Computed values

According to SevenNet-l3i5 (machine-learned potential), monoclinic Hf₂Si₂SO₇ in Cm has a conventional cell volume of 302.5 Å³ and a number of formula units Z of 2. According to r²SCAN, ScBi2InO6 in R3 has a unit cell volume (hexagonal axes, 30 atoms) of 424.3 Å³. At the PBEsol level, Sc2ZrAl5 in I4/mmm shows a cell volume (16 atoms) of 285.1 Å³. According to r²SCAN, TaWMo2P4 in Amm2 has a conventional cell volume of 236.4 Å³ and a number of atoms in the cell of 16. According to r²SCAN, trigonal FeMg₂EuH₈ in P3̄m1 has a cell volume V (Z = 1) of 109.6 Å³ and a volume per atom of 9.130 Å³. According to PET-OMat-S (machine-learned potential), trigonal NaGeBiTe₃ in P3m1 has a volume of the unit cell (6 atoms) of 190.4 Å³. At the PET-MAD-S 1.6 (machine-learned potential) level, orthorhombic Al₅AuMoTa in Pmm2 shows a unit cell volume (8 atoms) of 123.7 Å³. According to PBE, hexagonal Ni₃CsS₄ in P6/mmm has a unit cell volume (8 atoms) of 196.0 Å³. At the PET-MAD-S 1.6 (machine-learned potential) level, LiAu in R-3m shows a unit cell volume (hexagonal axes) of 89.98 Å³ and a number of atoms in the cell of 6. At the LDA level, orthorhombic CoLuC₂ in Amm2 shows a unit cell volume of 85.92 Å³ and a number of formula units Z of 2. At the EAM (force field) level, monoclinic NiCoZr₂ in P2₁/m (remark: doubtful: it relaxed to a cell whose proportions differ from the given one's by over 8%) shows a volume of the conventional unit cell (Z = 2) of 128.1 Å³ and a volume per atom of 16.01 Å³. At the PBEsol level, CuNb2Sb3 in P-4m2 shows a unit cell volume (Z = 1) of 115.9 Å³.